Calculated properties

Crystal, Symmetry, Method, Result
Ti3NbIn2C2, "P3m1, No. 156", r2SCAN+DMFT at 600 K with a fixed double counting, "magnetic ions' share of the states at the poorer edge of the gap by DMFT, taken as 0 if there is no gap or a wide band sets it 0.00 %; electronic heat capacity coefficient by DMFT 4.64 mJ/(mol K²)"
LaNi2BiSb, P4/nmm, r2SCAN, energy above hull 33 meV/atom; cohesive energy 4.21 eV/atom; states at Fermi level 0.48 per eV per atom; unenhanced Sommerfeld coefficient 5.70 mJ/(mol K²); density 9.21 g/cm³; formation energy with spin-orbit coupling -0.578 eV/atom